compound	symmetry	method	remark	result
alpha-cristobalite silica	-	DFT-r2SCAN	-	magnetic moment 0.00 μB/formula unit
NaCl-type barium telluride	-	r2SCAN+rVV10	-	total spin moment per formula unit 0.00 μB
orthorhombic BiSI (bismuth sulfoiodide)	Pmmn	HSE06+D3	-	total spin moment 0.00 μB/formula unit
cubic CoNiRhZn	F-43m	DFT-r2SCAN	-	total magnetic moment 2.99 μB per formula unit
Mg2IrGa3	Cmcm	DFT-r2SCAN	-	total spin moment 0.00 μB/formula unit
tetragonal Ru₂VZr	P4/mmm	DFT-HSE06	another spin order may be lower	magnetic moment per formula unit 1.21 μB
rhombohedral LiS₂Y	R-3m	r2SCAN+rVV10	-	magnetic moment per formula unit 0.00 μB
cubic Fe₃Pd	Fm-3m	DFT-r2SCAN	-	magnetic moment 9.22 μB per formula unit
tetragonal As₂CaFeMn	I-4m2	DFT-PBE	other calculations of this phase find no net moment	total moment μ_tot 2.62 μB per formula unit
hematite (ferric oxide)	-	DFT-r2SCAN	-	total spin moment 0.00 μB/formula unit
C14 Laves phase Fe₂Nb	P6₃/mmc	DFT-PBEsol	doubtful	total magnetic moment per formula unit 0.40 μB
monoclinic Ba₂ClCo₂F₇	P2₁/m	r2SCAN+U	-	total spin moment 0.00 μB per formula unit
Ca3FeO4	Pm-3m	DFT-PBEsol	another spin order may be lower	net magnetic moment 4.0 μB per formula unit
tetragonal In₂NZr₄	I4₁/amd	DFT-r2SCAN	-	total magnetic moment per formula unit 0.00 μB
tetragonal Ba₄Sb₂Te	I-42d	r2SCAN+rVV10	-	magnetic moment per formula unit 0.00 μB
tetragonal Cu₂Ni₉Zn	P4/mmm	DFT-r2SCAN	-	magnetic moment 4.84 μB/formula unit
tetragonal CuFe₂InTe₄	I-42m	DFT-HSE06	-	magnetic moment 0.00 μB/formula unit
rhombohedral F₆NiRu	R-3	DFT-PBEsol	other calculations of this phase find no net moment	total moment μ_tot 4.0 μB per formula unit
RuV2O6	Pbcn	r2SCAN+U	-	magnetic moment 0.00 μB/formula unit
Rb3Cr7O12	C2/m	DFT-r2SCAN	the magnetic order is undecided	net moment per formula unit 9.00 μB
orthorhombic CuFeSeTe	I2₁2₁2₁	DFT-r2SCAN	-	magnetic moment 0.00 μB per formula unit
monoclinic B₉Cd₂N₉	P2/m	DFT-r2SCAN	-	total magnetic moment 0.00 μB/formula unit
rhombohedral Cs₂O₇SrTa₂	R-3m	DFT-r2SCAN	-	net magnetic moment 0.00 μB/formula unit
cubic Ca₃O₄V	Pm-3m	r2SCAN+U	-	net magnetic moment 0.00 μB/formula unit
tetragonal CdO₂Sc₂	I4/mmm	DFT-r2SCAN	-	magnetic moment per formula unit 0.00 μB
monoclinic CaCl₆NaTi	C2/c	r2SCAN+U+rVV10	-	net magnetic moment 1.00 μB per formula unit
monoclinic Na₂SSe₂Sn	C2/m	DFT-r2SCAN	-	total spin moment 0.00 μB/formula unit
cubic Ge₂H₂O₃	Fd-3m	r2SCAN+D4	-	magnetic moment per formula unit 0.00 μB
monoclinic C₂FeY₂	C2/m	DFT-PBEsol	other calculations of this phase find no net moment	total magnetic moment 0.62 μB/formula unit
ZnMnGeO4	Pnma	r2SCAN+U+rVV10	-	net moment per formula unit 0.00 μB
tetragonal Al₄CoGd₂Ge₂	I4/mmm	HSE12s	other calculations of this phase find no net moment	total moment μ_tot 14.18 μB per formula unit
monoclinic F₃₂Ge₇Hf₄Mo	Pm	r2SCAN+rVV10	the magnetic order is undecided	M_tot per f.u. 4.00 μB